Calculated properties

1. La2Si2O7(001) [P21/c]/GeS(100) [Pnma] heterointerface: r2SCAN+rVV10 with HSE06 band edges ΔE_v (La2Si2O7 relative to GeS) -2.49 eV, ΔE_c (La2Si2O7 relative to GeS) 2.77 eV
2. HfSiO4(101) [I41/amd]/C(100) [Fd-3m] heterointerface: r2SCAN+rVV10 with HSE06 band edges ΔE_v (HfSiO4 relative to C) -2.69 eV
3. RuAl2(001) [Fddd]/InP(111)B [F-43m] heterointerface: r2SCAN+rVV10 with HSE06 band edges ΔE_v (RuAl2 relative to InP) 1.13 eV, ΔE_c (RuAl2 relative to InP) 0.341 eV
4. CuI(110) [F-43m]/TeO2(101) [P41212] heterointerface: r2SCAN+rVV10 with HSE06 band edges ΔE_v (CuI relative to TeO2) 2.25 eV, ΔE_c (CuI relative to TeO2) 0.676 eV
5. Cu3TaTe4(100) [P-43m]/GaAs(100) [F-43m] heterointerface, fit 2: r2SCAN+rVV10 with HSE06 band edges ΔE_v (Cu3TaTe4 relative to GaAs) -0.679 eV, ΔE_c (Cu3TaTe4 relative to GaAs) -0.352 eV
6. As2S3(010) [P21/c]/Cu2O(110) [Pn-3m] heterointerface: r2SCAN+rVV10 with HSE06 band edges ΔE_v (As2S3 relative to Cu2O) -1.28 eV, ΔE_c (As2S3 relative to Cu2O) -0.531 eV
7. C(110) [Fd-3m]/ScAlN2(110) [Pmc21] [wurtzite (10-10)] heterointerface, fit 2: r2SCAN+rVV10 with HSE06 band edges ΔE_v (C relative to ScAlN2) 1.23 eV, ΔE_c (C relative to ScAlN2) 2.32 eV
8. GeTe(11-20) [R3m]/ZrO2(001) [P42/nmc] heterointerface: r2SCAN+rVV10 with HSE06 band edges ΔE_v (GeTe relative to ZrO2) 4.26 eV, ΔE_c (GeTe relative to ZrO2) -0.729 eV
9. CaMnO3(001) [Pnma]/NaN3(01-12) [R-3m] heterointerface: r2SCAN+rVV10 with HSE06 band edges ΔE_v (CaMnO3 relative to NaN3) -0.357 eV, ΔE_c (CaMnO3 relative to NaN3) -3.68 eV
10. SrSb2O6(10-11) [P-31m]/SiO2(10-10) [P3221] heterointerface: r2SCAN+rVV10 with HSE06 band edges ΔE_v (SrSb2O6 relative to SiO2) -0.423 eV, ΔE_c (SrSb2O6 relative to SiO2) -3.43 eV
11. P-4m2 AlGaAs2(100) [zincblende (110)] on P-4m2 Si3Ge(112) [diamond structure (110)], fit 2: r2SCAN+rVV10 with dielectric-dependent hybrid r2SCAN band edges (remark: not checked against measurements) ΔE_v (AlGaAs2 relative to Si3Ge) -0.59 eV, ΔE_c (AlGaAs2 relative to Si3Ge) 0.47 eV
12. Ag3PO4(100) [P-43n]/NdSF(001) [P4/nmm] heterointerface: r2SCAN+rVV10 with HSE06 band edges (remark: 4f levels left out) ΔE_v (Ag3PO4 relative to NdSF) 0.336 eV, ΔE_c (Ag3PO4 relative to NdSF) 0.0507 eV
13. R-3m CdCN2(01-12) on P4/nmm WO3(001): r2SCAN+rVV10 with HSE06 band edges ΔE_v (CdCN2 relative to WO3) 1.77 eV, ΔE_c (CdCN2 relative to WO3) 3.70 eV
14. AlP(110) [F-43m]/Lu2WO6(001) [P2/c] heterointerface: r2SCAN+rVV10 with HSE06 band edges ΔE_v (AlP relative to Lu2WO6) 2.97 eV, ΔE_c (AlP relative to Lu2WO6) 0.49 eV
15. CdSnP2(100) [I-42d]/InP(100) [F-43m] heterointerface, fit 2: HSE06 (remark: not checked against measurements) ΔE_v (CdSnP2 relative to InP) 0.05 eV, ΔE_c (CdSnP2 relative to InP) -0.14 eV
16. MgO(100) [Fm-3m]/Sr3SiO5(101) [P4/ncc] heterointerface: r2SCAN+rVV10 with HSE06 band edges ΔE_v (MgO relative to Sr3SiO5) -0.29 eV, ΔE_c (MgO relative to Sr3SiO5) 0.79 eV